Q: What does HSE06 give for hexagonal CaPdO3 (P6_3/mmc) (under 8 GPa)?
A: The volume change is -6.578 %.

Task: estimate the r2SCAN result for rhombohedral ordered Sn0.4Si0.1Ge0.5 (R3m) (under 2 GPa).
Answer: volume change -3.233 %

Q: What does r2SCAN give for rhombohedral PbZn4Te5 (R-3m) (under 2 GPa)?
A: The volume change is -3.239 %.